Calculated properties

Al3CoTi2 [P4/mmm] by DFT (r2SCAN) -> mass per unit volume 4.50 g/cc, decomposition energy (negative if stable) 39 meV atom⁻¹, atomisation energy per atom 4.62 eV per atom, DOS(EF) 0.52 per eV per atom